First-principles data

| Crystal | Symmetry | Method | Unit cell volume (hexagonal axes) [Å³] | Number of formula units Z | Volume per atom [Å³] |
|---|---|---|---|---|---|
| rhombohedral NaLiTaVO6 | R3 | PET-OMAD-S+D3(BJ) (machine-learned potential) | 310.4 | 3 | 10.35 |